Calculated properties

| formula | symmetry | system | theory | γel [mJ/(mol K²)] |
|---|---|---|---|---|
| CuNi | Pm-3m | - | PBEsol+DMFT | 17.258 |
| NiAs-type NbS | - | initially NiAs-type | PBEsol+DMFT | 3.518 |